DFT results

We ran DFT (r2SCAN) on Cs3Ag2AuSb2 (C2/m) and found that its unit cell volume is 601.8 Å³ and its number of atoms in the cell is 16. When orthorhombic lanthanum orthoantimonate (LaSbO4) (Cmc21) is calculated with DFT (LDA), the cell volume V (24 atoms) is 318.1 Å³. We ran DFT (r2SCAN) on monoclinic Nb5Si2 (C2/m) and found that its cell volume is 2095 Å³ and its number of atoms in the cell is 126. We ran DFT (PBEsol) on cubic Fe3AlH (Pm-3m) and found that its volume of the unit cell is 48.08 Å³ and its number of formula units Z is 1. We ran optB88-vdW on ZrTi3O8 (C222) and found that its volume of the conventional unit cell is 296.3 Å³ and its number of formula units Z is 2. When Sr2GeS4 (P21) is calculated with DFT (r2SCAN), the unit cell volume (Z = 2) is 378.7 Å³. We ran DFT (LDA) on rhombohedral Al4Ga2SbAs5 (R3) and found that its unit-cell volume (hexagonal axes, Z = 3) is 837.0 Å³. When La2PdPtGa4Al8 (I4/mmm) is calculated with hybrid DFT (HSE06), the volume of the unit cell is 605.0 Å³ and the number of atoms in the cell is 32.